Compound	System	Functional	Remark	Binding energy E_b (> 0 is attractive) for neutral pair from neutral constituents [eV]
baddeleyite-type HfO2	pair made of barium incorporated on the hafnium sublattice and silicon incorporated on the hafnium sublattice (Ba_Hf–Si_Hf)	HSE06 hybrid DFT	the host may rearrange around Ba_Hf–Si_Hf(0); the host may rearrange around Ba_Hf(0)	2.06